Q: What does r²SCAN give for orthorhombic B2 Mo1 Ni1 W1 [Imm2, no. 44]?
A: The ΔE_hull is 0.0 meV atom⁻¹, the cohesive energy is 6.61 eV/atom, the D(E_F) is 0.32 per eV per atom, the bare Sommerfeld coefficient is 3.75 mJ/(mol K²), the ρ is 11.7 g/cm^3 and the formation energy with SOC is -0.474 eV/atom.